Sc4PSe3 in I4/mmm by DFT (r2SCAN) → Sc 3d electron count per atom (filled states) 1.9, occupied Sc 3d band centre relative to E$_F$ -3.35 eV, P 3p electron count per atom (filled states) 4.1, occupied P 3p band centre relative to E$_F$ -3.65 eV, Se 4p electron count per atom (filled states) 4.8, occupied Se 4p band centre relative to E$_F$ -5.17 eV
monoclinic BYF in C2/m, 300 K by DFT (r2SCAN) → median phonon mean free path for heat conduction 9.1 nm, v$_{median}$ of heat-carrying phonons 2.5 km/s, median lifetime of the phonons responsible for heat conduction 3.7 ps